DFT-r2SCAN predicts that Ag4KF7 (#8) has a ⟨q_Bader⟩(K) of 0.89 e, a ⟨q_Bader⟩(Ag) of 1.01 e and a ⟨q_Bader⟩(F) of -0.70 e.
DFT-r2SCAN gives AlGa4Zn3Ba2 (#115) a ⟨q_Bader⟩(Ba) of 1.19 e, a ⟨q_Bader⟩(Zn) of -0.25 e, a ⟨q_Bader⟩(Ga) of -0.61 e and a ⟨q_Bader⟩(Al) of 0.80 e.
DFT-r2SCAN gives Sr4TiN4 (P-1) a ⟨q_Bader⟩(Sr) of 1.41 e, a ⟨q_Bader⟩(Ti) of 1.90 e and a ⟨q_Bader⟩(N) of -1.88 e.
r²SCAN+rVV10 gives Sr2SeS (R-3m) a ⟨q_Bader⟩(Sr) of 1.51 e, a ⟨q_Bader⟩(Se) of -1.50 e and a ⟨q_Bader⟩(S) of -1.53 e.